As measured, VOF3 (phase not stated) has a density of 2.459 g/cm³ (293 K, pycnometry). r2SCAN+rVV10 predicts that orthorhombic VOF3 [No. 29] has a convex hull distance ΔE_hull of 49 meV per atom, a cohesive energy of 4.93 eV per atom and a ρ of 2.95 g cm⁻³.
r2SCAN+U predicts that orthorhombic KV(HPO3)2 [No. 36] has a convex hull distance ΔE_hull of 0.0 meV per atom and a ρ of 2.75 g cm⁻³.
r2SCAN predicts that monoclinic La5Mg [No. 12] has a convex hull distance ΔE_hull of 28 meV per atom, a cohesive energy of 3.59 eV per atom and a ρ of 5.49 g cm⁻³.
As measured, Cu2HgSiS4 (Pmn21) has a density of 5.2271 g/cm³ (orthorhombic, X-ray density). r2SCAN predicts that wurtzite-stannite Cu2HgSiS4 has a convex hull distance ΔE_hull of 0.0 meV per atom, a cohesive energy of 3.59 eV per atom, a ρ of 5.23 g cm⁻³ and a formation enthalpy with spin-orbit coupling of -0.497 eV per atom.
r2SCAN+rVV10 predicts that Cs3CaGe2Br9 [P-3m1] has a convex hull distance ΔE_hull of 23 meV per atom, a cohesive energy of 3.29 eV per atom and a ρ of 4.19 g cm⁻³.
r2SCAN predicts that orthorhombic Ag2HgF4 [No. 74] has a convex hull distance ΔE_hull of 68 meV per atom, a cohesive energy of 2.67 eV per atom, a ρ of 7.03 g cm⁻³ and a formation enthalpy with spin-orbit coupling of -1.275 eV per atom.
r2SCAN gives triclinic BaSrCeZrO6 [No. 2] a convex hull distance ΔE_hull of 37 meV per atom, a cohesive energy of 6.54 eV per atom and a ρ of 5.92 g cm⁻³.
r2SCAN+U gives Y2CuO4 [I4/mmm] a convex hull distance ΔE_hull of 37 meV per atom and a ρ of 5.88 g cm⁻³.